DFT results

Q: What does r2SCAN meta-GGA give for Y2HfGe2 (P4/mbm)?
A: The ρλ along the worst axis is 44.3 ×10⁻¹⁶ Ω m² and the transport spin polarization is 6 %.

Task: estimate the r2SCAN meta-GGA result for V5Rh6Zn (Immm).
Answer: ρλ along the worst axis 45.3 ×10⁻¹⁶ Ω m²